Calculated properties

K2TiS3 in C2/c, No. 15, holes by r²SCAN+SOC -> Seebeck coefficient at 900 K (doping 1e+18 per cm³) 720 μV/K, Seebeck coefficient at 900 K (doping 1e+19 per cm³) 526 μV/K, Seebeck coefficient at 900 K (doping 1e+20 per cm³) 329 μV/K, Seebeck coefficient at 900 K (doping 1e+21 per cm³) 143 μV/K
CoPd9Zn2 in P4/mmm by DFT-r2SCAN -> volume 14.4 Å³/atom
LaAl4 in I4/mmm by DFT-r2SCAN -> mean linear thermal expansion at 300 K 14.1 ppm/K, fully quasi harmonic thermal expansion at 300 K 15.2 ppm/K, electrons part of thermal expansion 0.1 ppm/K, mean Gruneisen parameter at 300 K 1.67, thermal pressure at 300 K 3.0 MPa/K, zero point swelling 0.63 % of volume
Ba2Ge2Bi in P4/mbm, No. 127 by r²SCAN+rVV10 -> field gradient Vzz (Ba) 8.81 ×10²¹ V/m², field gradient's asymmetry (Ba) 0.06, quadrupole coupling size (Ba) 50.3 MHz, highest NQR line (Ba) 25.2 MHz, field gradient Vzz (Ge) -10.5 ×10²¹ V/m², field gradient's asymmetry (Ge) 0.68
Sr2NBr in R-3m by DFT-HSE06 -> theoretical band gap 2.89 eV
Ta4AlC3 MAX phase by rVV10 -> formation energy -0.50 eV/atom
dirubidium trisulfide (Rb2S3) in Cmc21, No. 36 by r²SCAN+rVV10 and r²SCAN -> largest longitudinal e 0.06 C/m², largest longitudinal d 4.4 pC/N, largest shear d 13.7 pC/N, size of hydrostatic d 0.8 pC/N, largest longitudinal g 87.6 mV m/N, largest thickness coupling k2 0.2 %
MoMn2C(023) in Cmcm, No. 63, without spin polarization by DFT-PBEsol -> work function 4.87 eV